Computed values

r²SCAN with HSE06 band edges run on Rh2O3(II)-type In2O3, Mg incorporated on the In sublattice (Mg_In), in the growth regime where the defect forms most readily finished: charge-state +3 formation energy (E_F at the VB maximum) = 1.56 eV, charge-state 0 formation energy (E_F at the VB maximum) = 1.93 eV, charge-state -1 formation energy (E_F at the VB maximum) = 2.93 eV
GGA-PBEsol run on A15 Nb3Si in Pm-3n, Mg substituting for Si, 1 in 8 finished: average DOS within approximately ±0.4 eV of the Fermi level = 1.091 states/eV per atom
r²SCAN+rVV10 run on C16H24N6O6S2 in P-1 finished: E_hull = 132 meV/atom, cohesive energy E_c = 4.65 eV atom⁻¹, volumetric mass density = 1.55 g/cm3
r²SCAN run on Si-site C at the interface of TiSi2(311) (C54 structure) with silicon (111), areal density 1.3 × 10¹⁴ cm⁻² (remark: another sort of site lies lower; the contact is strongly strained; a lone dopant may differ; an idealized interface; this method failed its lab check) finished: solute segregation energy ΔE_seg referenced to a bulk-like site in Si = -0.80 eV, segregation energy from bulk C54-TiSi2 = -2.02 eV, dopant redistribution energy from Si bulk into C54-TiSi2 bulk = 1.22 eV